Computed values

| formula | method | E_g (r2SCAN, 300 K) [eV] | experimental value |
|---|---|---|---|
| GaN | r2SCAN | 2.04 | band gap = 3.39 eV (2H, 300 K) |